Simulation summary

r²SCAN predicts that Gd3BiO7 (space group P-1) has a ratio of bulk to shear moduli (K/G) of 2.04, a v_l of 5.39 km/s, a transverse elastic wave velocity v_t of 2.94 km/s, a Debye velocity of 3.28 km/s, a Debye temperature of 401 K and a minimum lattice contribution to the thermal conductivity of 1.1 W m-1 K-1. r²SCAN predicts that Cu3ZnF8 (space group P1) has a ratio of bulk to shear moduli (K/G) of 2.59, a v_l of 3.83 km/s, a transverse elastic wave velocity v_t of 1.93 km/s, a Debye velocity of 2.17 km/s, a Debye temperature of 280 K and a minimum lattice contribution to the thermal conductivity of 0.80 W m-1 K-1. r²SCAN predicts that Co3MnS4 (space group P-43m) has a ratio of bulk to shear moduli (K/G) of 1.41, a v_l of 4.43 km/s, a transverse elastic wave velocity v_t of 2.67 km/s, a Debye velocity of 2.96 km/s, a Debye temperature of 328 K and a minimum lattice contribution to the thermal conductivity of 0.76 W m-1 K-1. r²SCAN gives YbRh (space group Pm-3m) (remark: metallic, and in good metals electrons carry most of the heat) a ratio of bulk to shear moduli (K/G) of 2.60, a v_l of 3.69 km/s, a transverse elastic wave velocity v_t of 1.86 km/s, a Debye velocity of 2.09 km/s, a Debye temperature of 233 K and a minimum lattice contribution to the thermal conductivity of 0.58 W m-1 K-1.